Computed values

At the r2SCAN+rVV10 level, SrTe8Y6 in Fm-3m shows an energy above hull of 42 meV/atom, a cohesive energy of 4.86 eV/atom, a states at Fermi level of 0.33 per eV per atom, an unenhanced Sommerfeld coefficient of 11.7 mJ/(mol K²), a density of 5.86 g/cm³ and a formation energy with spin-orbit coupling of -1.651 eV/atom. At the r2SCAN+rVV10 level, Si0.64C0.36 glass (ρ = 2.618 g/cm³) (remark: a learned potential made the glass) shows a vibrational entropy at 300 K of 1.64 k_B per atom and a zero-point energy of 86.1 meV/atom. At the r2SCAN level, Rh2Si2Th in I4/mmm shows a vibrational entropy (50 K) of 12.0 J/(mol K), a vibrational entropy (100 K) of 44.0 J/(mol K), a vibrational entropy (200 K) of 102.5 J/(mol K), a vibrational entropy (298 K) of 145.5 J/(mol K), a vibrational entropy (600 K) of 228.0 J/(mol K) and a vibrational entropy (1000 K) of 291.0 J/(mol K). At the r2SCAN+rVV10 level, SnSeS in C2/m shows a vibrational entropy (50 K) of 12.6 J/(mol K), a vibrational entropy (100 K) of 35.7 J/(mol K), a vibrational entropy (200 K) of 74.7 J/(mol K), a vibrational entropy (298 K) of 101.7 J/(mol K), a vibrational entropy (600 K) of 152.1 J/(mol K) and a vibrational entropy (1000 K) of 189.9 J/(mol K). According to r2SCAN, GaNiZr4 in I422 has an energy above hull of 41 meV/atom, a cohesive energy of 5.42 eV/atom, a states at Fermi level of 1.13 per eV per atom, an unenhanced Sommerfeld coefficient of 15.90 mJ/(mol K²) and a density of 7.07 g/cm³. According to r2SCAN, AsAu3Ba2 in Fmmm has an energy above hull of 38 meV/atom, a cohesive energy of 3.78 eV/atom, a states at Fermi level of 0.31 per eV per atom, an unenhanced Sommerfeld coefficient of 4.38 mJ/(mol K²), a density of 9.26 g/cm³ and a formation energy with spin-orbit coupling of -0.908 eV/atom. According to r2SCAN, Mo2PtC in P-3m1 has an energy above hull of 109 meV/atom, a cohesive energy of 6.28 eV/atom, a states at Fermi level of 0.71 per eV per atom, an unenhanced Sommerfeld coefficient of 6.72 mJ/(mol K²), a density of 12.79 g/cm³ and a formation energy with spin-orbit coupling of -0.141 eV/atom. According to r2SCAN, AlIrO4 in Cmmm has an energy above hull of 41 meV/atom, a cohesive energy of 5.52 eV/atom, a states at Fermi level of 0.03 per eV per atom, an unenhanced Sommerfeld coefficient of 0.48 mJ/(mol K²), a density of 7.96 g/cm³ and a formation energy with spin-orbit coupling of -1.861 eV/atom. According to r2SCAN, ordered Mg0.5Zn0.5Al3 in Amm2 has an energy above hull of 57 meV/atom, a cohesive energy of 3.07 eV/atom, a states at Fermi level of 0.36 per eV per atom, an unenhanced Sommerfeld coefficient of 3.40 mJ/(mol K²) and a density of 3.17 g/cm³. According to r2SCAN, GaIrLaN in P4/nmm has an energy above hull of 36 meV/atom, a cohesive energy of 5.64 eV/atom, a states at Fermi level of 0.34 per eV per atom, an unenhanced Sommerfeld coefficient of 3.16 mJ/(mol K²), a density of 9.85 g/cm³ and a formation energy with spin-orbit coupling of -0.971 eV/atom. At the PBEsol+DMFT level, γ-N3Nb4 shows an electronic heat capacity coefficient γ of 7.714 mJ/(mol K²). According to r2SCAN, rammelsbergite (nickel diarsenide) (NiAs2) has a lowest optical phonon at the zone centre (negative if imaginary) of 125.4 cm⁻¹, a mean linear thermal expansion coefficient at 300 K of 9.104 10⁻⁶/K, a mean Grüneisen parameter at 300 K of 1.426, a heat capacity at constant pressure at 300 K of 70.62 J/(mol K) and an entropy at 298.15 K of 87.30 J/(mol K). At the r2SCAN level, AgF4Rb2 in I4/mmm shows an energy above hull of 4 meV/atom, a cohesive energy of 3.42 eV/atom, a states at Fermi level of 0.13 per eV per atom, an unenhanced Sommerfeld coefficient of 2.17 mJ/(mol K²) and a density of 4.43 g/cm³. At the r2SCAN+rVV10 level, As2CaSr2 in Ibam shows a vibrational entropy (50 K) of 29.5 J/(mol K), a vibrational entropy (100 K) of 81.0 J/(mol K), a vibrational entropy (200 K) of 154.0 J/(mol K), a vibrational entropy (298 K) of 201.0 J/(mol K), a vibrational entropy (600 K) of 286.5 J/(mol K) and a vibrational entropy (1000 K) of 349.5 J/(mol K). At the r2SCAN+U level, Fe2Ge3O8 in C2/m shows an isochoric heat capacity (50 K) of 23 J/(mol K), an isochoric heat capacity (100 K) of 78 J/(mol K), an isochoric heat capacity (200 K) of 176 J/(mol K), an isochoric heat capacity (298 K) of 234 J/(mol K), an isochoric heat capacity (600 K) of 296 J/(mol K) and an isochoric heat capacity (1000 K) of 313 J/(mol K). At the PBEsol, harmonic level, Pr2MgNiO6 in R-3 (element: Ni) shows a ratio of the lowest phonon gap's upper edge to its lower (1 if there is no gap) by PBEsol of 1.04, a zero-point energy by PBEsol of 64.9 meV per atom, a vibrational entropy at 298 K by PBEsol of 197 J/(mol K), a mean frequency of Ni's vibrations by PBEsol of 375 cm⁻¹, a mean force constant of Ni by PBEsol of 584 N/m and a root-mean-square displacement of Ni along one axis at 0 K by PBEsol of 0.0316 Å. According to PBEsol+DMFT, InNi3S2Sn in R-3m (+1.5% biaxial strain in the (0001) plane) has an electronic heat capacity coefficient γ of 7.721 mJ/(mol K²). According to r2SCAN, Y2FeCo3Si4 in P-4m2 has an energy above hull of 10 meV/atom, a cohesive energy of 5.28 eV/atom, a states at Fermi level of 0.44 per eV per atom, an unenhanced Sommerfeld coefficient of 10.3 mJ/(mol K²) and a density of 5.98 g/cm³. At the r2SCAN+U+rVV10 level, VS2F5 in P1 shows an energy above hull of 137 meV/atom, a states at Fermi level of 0.40 per eV per atom, an unenhanced Sommerfeld coefficient of 7.60 mJ/(mol K²) and a density of 2.74 g/cm³. At the r2SCAN level, In2Sn in Fm-3m shows a cohesive energy of 2.63 eV/atom, a states at Fermi level of 0.22 per eV per atom, an unenhanced Sommerfeld coefficient of 1.53 mJ/(mol K²), a density of 6.26 g/cm³ and a formation energy with spin-orbit coupling of 0.055 eV/atom. According to r2SCAN, CdZnGe2As4 in I-4 has an isochoric heat capacity (50 K) of 62.4 J/(mol K), an isochoric heat capacity (100 K) of 125.6 J/(mol K), an isochoric heat capacity (200 K) of 174.4 J/(mol K), an isochoric heat capacity (298 K) of 187.2 J/(mol K), an isochoric heat capacity (600 K) of 196.0 J/(mol K) and an isochoric heat capacity (1000 K) of 198.4 J/(mol K). According to PBEsol+DMFT, BeCuHgSe3 in Imm2 has an electronic heat capacity coefficient γ of 5.334 mJ/(mol K²). According to r2SCAN, quasi-harmonic to first order, at constant pressure, with the electrons' part, if any, BiSc3Te2 in Immm has a heat capacity at constant pressure at 300 K by r2SCAN of 150.6 J/(mol K). At the r2SCAN level, Fe2MgPt9 in P4/mmm shows an energy above hull of 0.0 meV/atom, a cohesive energy of 5.59 eV/atom, a states at Fermi level of 0.71 per eV per atom, an unenhanced Sommerfeld coefficient of 20.2 mJ/(mol K²), a density of 17.67 g/cm³ and a formation energy with spin-orbit coupling of -0.390 eV/atom. At the r2SCAN level, SrAg10Zn2 in Fmmm shows an energy above hull of 11 meV/atom, a cohesive energy of 2.67 eV/atom, a states at Fermi level of 0.28 per eV per atom, an unenhanced Sommerfeld coefficient of 8.7 mJ/(mol K²) and a density of 8.90 g/cm³. At the PBEsol+DMFT level, CoMg in P4/mmm shows an electronic heat capacity coefficient γ of 33.60 mJ/(mol K²). At the r2SCAN level, Ni3RhZn in P21/m shows an energy above hull of 95 meV/atom, a cohesive energy of 4.25 eV/atom, a states at Fermi level of 0.87 per eV per atom, an unenhanced Sommerfeld coefficient of 10.20 mJ/(mol K²) and a density of 9.76 g/cm³. According to r2SCAN, ordered YSe0.5S0.5 in R-3m has an energy above hull of 0.0 meV/atom, a cohesive energy of 5.58 eV/atom, a states at Fermi level of 0.33 per eV per atom, an unenhanced Sommerfeld coefficient of 1.56 mJ/(mol K²) and a density of 5.31 g/cm³. According to a learned potential, harmonic, on a structure that the potential relaxed and DFT didn't, ClH2NRb2 in P21/m has a ratio of the lowest phonon gap's upper edge to its lower (1 if there is no gap) by a learned potential of 1.65, a zero-point energy by a learned potential of 115.9 meV per atom and a vibrational entropy at 298 K by a learned potential of 185.4 J/(mol K). At the r2SCAN+rVV10 level, Ga0.32In0.24Sn0.24Zn0.2O1.52 glass (remark: a learned potential made the glass) shows a vibrational entropy at 300 K of 2.50 k_B per atom and a zero-point energy of 65.7 meV/atom. According to r2SCAN, Ge2NiPd in P21/m has an energy above hull of 16 meV/atom, a cohesive energy of 4.45 eV/atom, a states at Fermi level of 0.35 per eV per atom, an unenhanced Sommerfeld coefficient of 3.32 mJ/(mol K²) and a density of 8.74 g/cm³. According to r2SCAN, MnTaZn in R-3m has an energy above hull of 33 meV/atom, a cohesive energy of 4.32 eV/atom, a states at Fermi level of 0.60 per eV per atom, an unenhanced Sommerfeld coefficient of 4.23 mJ/(mol K²), a density of 11.52 g/cm³ and a formation energy with spin-orbit coupling of -0.106 eV/atom.